formula	space group	functional	result
Zn₂NF	Fddd	HSE06	unit cell volume (Z = 8) 359.0 Å³; volume per atom 11.22 Å³
BaPbSnF₆	Cmcm	r2SCAN+rVV10	cell volume V (36 atoms) 664.6 Å³
ZnPbO₃	R3̄	MACE-MPA-0 (machine-learned potential)	unit cell volume (hexagonal axes) 382.8 Å³; number of atoms in the cell 30
Au2In3Ag	P-4m2	HISS	cell volume V (Z = 1) 136.4 Å³
Bi(SeO₃)Cl	Pnma	r2SCAN+rVV10	cell volume (Z = 4) 407.5 Å³
PuGa	Cmmm	LDA	cell volume V (Z = 2) 74.45 Å³
Co₃In₂B₂	Cmmm	MACE-MPA-0 (machine-learned potential)	conventional cell volume (Z = 2) 165.3 Å³; volume per atom 11.81 Å³
LiTeI₄	Cccm	r2SCAN+rVV10	unit cell volume 873.6 Å³; number of atoms in the cell 24; volume per atom 36.40 Å³
Ta₂W₂C₃N	Fmm2	MACE-MPA-0 (machine-learned potential)	unit cell volume 343.8 Å³; number of formula units Z 4
Pb₃(AsO₄)₂	Cm	PBE	volume of the conventional unit cell 419.9 Å³; number of atoms in the cell 26
Hf3GeO8	P4/mmm	PBE	cell volume (12 atoms) 127.2 Å³
La2GeCN4F2	C2/m	r2SCAN	unit-cell volume (Z = 2) 295.7 Å³
RuB	P6̄m2	PBEsol	volume of the unit cell (Z = 1) 19.84 Å³
Nb2IrZn3	P63/mmc	r2SCAN	conventional cell volume 179.3 Å³; number of formula units Z 2
K₄ZnHgCl₈	Pm	SevenNet-l3i5 (machine-learned potential)	unit-cell volume 453.1 Å³; number of formula units Z 1
Mn₂VS₆	C2/m	r2SCAN+rVV10	cell volume 327.2 Å³; number of atoms in the cell 18
Y₃RuZn₂	P4/mmm	optB88-vdW	cell volume V 129.5 Å³; number of formula units Z 1
anti-K2NiF4-type Ca₄As₂O	-	r2SCAN	volume of the unit cell (14 atoms) 316.4 Å³
Ti₂WAl	Fm3̄m	EAM (force field)	unit-cell volume (Z = 4) 280.9 Å³; volume per atom 17.56 Å³
AlVC₂	P6₃mc	PBEsol	cell volume (Z = 2) 92.18 Å³; volume per atom 11.52 Å³
rocksalt AlN	-	PBEsol	unit cell volume (8 atoms) 66.35 Å³
Zr₂Sb	P4/nmm	HSE06	cell volume (6 atoms) 134.0 Å³
K₂TlPaSe₄	P2/m	r2SCAN+rVV10	volume of the conventional unit cell (Z = 1) 250.5 Å³
Ni₄GeSi₃	Pm	PET-OMat-S (machine-learned potential)	unit cell volume 100.0 Å³; number of formula units Z 1; volume per atom 12.50 Å³
LiSi4C2N3	Cmc21	r2SCAN	unit cell volume 396.4 Å³; number of formula units Z 4
AgVOF₅	Imm2	r2SCAN+rVV10	conventional cell volume (Z = 2) 216.5 Å³
CaPdAgPb₂	I4̄m2	LAK	conventional cell volume 277.6 Å³; number of atoms in the cell 10
Na₂PdO₃	C2/m	PBEsol	volume of the unit cell 265.5 Å³; number of formula units Z 4
TiWAlC	P3̄m1	PET-OMat-S (machine-learned potential)	unit cell volume (Z = 2) 109.9 Å³
CaLi₂As₂	P3̄m1	MACE-MPA-0 (machine-learned potential)	cell volume V 106.1 Å³; number of formula units Z 1; volume per atom 21.22 Å³
V₂IrN	R3m	r2SCAN	unit-cell volume (hexagonal axes) 134.0 Å³; number of atoms in the cell 12; volume per atom 11.17 Å³
Nb₅Al₃	Cmmm	PET-MAD-S 1.6 (machine-learned potential)	cell volume V (16 atoms) 273.8 Å³; volume per atom 17.11 Å³